Computed values

NZP-type SrZr4(PO4)6, substitutional Li on the Sr site (Li_Sr)
functional: r²SCAN with HSE06 band edges
remark: further charges may be stable
zero-phonon line (ZPL) for electron capture at q = 0: 5.03 eV
reorganization energy for electron capture by the q = 0 defect: 1.62 eV
mean energy of the phonons coupled to electron capture by a center of charge 0: 79 meV
HR factor S, lower limit (e⁻ capture, charge state 0): 20.4
classical nonradiative multiphonon (NMP) barrier for electron capture in charge state 0: 1.80 eV
photoluminescence peak energy for radiative recombination of a conduction-band electron with the defect in charge state 0: 3.41 eV

tetragonal CaAg2O4 (space group I4_1/a), missing O atom (v_O)
functional: r²SCAN with HSE06 band edges
E_ZPL (hole capture, initial charge 0): 1.29 eV
Franck–Condon relaxation energy on hole trapping by the 0 charge state: 0.19 eV
average phonon energy for hole capture in charge state 0: 38 meV
lower-bound Huang-Rhys factor for capture of a hole by the defect with charge 0: 4.9
classical nonradiative hole-trapping barrier (defect charge 0 before capture): 1.62 eV
emission maximum assuming radiative hole capture by a center of charge 0: 1.10 eV

monoclinic Bi6HfO8(PO4)2 (space group C2), substitutional N on the O site (N_O), at (0, 0.76, 0.5) on the 2b Wyckoff position
functional: r²SCAN with HSE06 band edges
remark: further charges may be stable
zero-phonon line (ZPL) for electron capture at q = 0: 2.90 eV
reorganization energy for electron capture by the q = 0 defect: 0.78 eV
mean energy of the phonons coupled to electron capture by a center of charge 0: 48 meV
HR factor S, lower limit (e⁻ capture, charge state 0): 16.1
photoluminescence peak energy for radiative recombination of a conduction-band electron with the defect in charge state 0: 2.13 eV

orthorhombic Rb2Li14Pb3O14 (space group Immm), substitutional Al on the Pb site (Al_Pb), crystallographic site 2c, frac. coords. [0.5, 0.5, 0]
functional: r²SCAN with HSE06 band edges
zero-phonon line (ZPL) for electron capture at q = 0: 1.84 eV
reorganization energy for electron capture by the q = 0 defect: 1.22 eV
mean energy of the phonons coupled to electron capture by a center of charge 0: 62 meV
HR factor S, lower limit (e⁻ capture, charge state 0): 19.8
classical nonradiative multiphonon (NMP) barrier for electron capture in charge state 0: 0.08 eV